Simulation summary

We ran r2SCAN0 on skutterudite LaRu₄P₁₂ and found that its unit-cell volume is 516.5 Å³ and its number of formula units Z is 2.

We ran PBEsol on MgNiIr (Imma) and found that its unit-cell volume is 172.2 Å³, its number of formula units Z is 4 and its volume per atom is 14.35 Å³.

When KSb (Pnma) is calculated with r²SCAN, the unit-cell volume is 307.4 Å³ and the number of atoms in the cell is 8.

When ScIn₂GaO₆ (R3) is calculated with MACE-MPA-0 (machine-learned potential), the unit-cell volume (hexagonal axes) is 362.5 Å³ and the number of atoms in the cell is 30.

When Li2NaAs (Fm-3m) is calculated with PW91, the unit-cell volume is 267.8 Å³ and the number of formula units Z is 4.

When SiSn (P3m1) is calculated with GFN1-xTB (tight binding), the unit-cell volume is 163.4 Å³, the number of atoms in the cell is 6 and the volume per atom is 27.23 Å³.

When CaSi₄O₄ (I4₁/amd) is calculated with BEEF-vdW, the unit-cell volume is 788.5 Å³ and the number of formula units Z is 4.

We ran MS-B86bl on Lu₂BiSbO₆ (R3) (remark: doubtful: this method may have relaxed the cell to another structure than the given one) and found that its unit-cell volume (hexagonal axes, Z = 3) is 520.0 Å³ and its volume per atom is 17.33 Å³.

When NaClF₆ (R-3) is calculated with vdW-DF3-opt1, the unit-cell volume (hexagonal axes) is 294.9 Å³, the number of formula units Z is 3 and the volume per atom is 12.29 Å³.

We ran r2SCAN+D3(BJ) on Hf₂GeS₄Se₂ (Cm) and found that its unit-cell volume (Z = 2) is 419.6 Å³ and its volume per atom is 23.31 Å³.

We ran PBEsol on CuAu-ordered GaAlAs2 (P-4m2) and found that its unit-cell volume is 91.27 Å³ and its number of formula units Z is 1.

When Sr₂ScRuO₆ (Fm-3m) is calculated with PBEsol (remark: not the ground state), the unit-cell volume is 502.7 Å³, the number of atoms in the cell is 40 and the volume per atom is 12.57 Å³.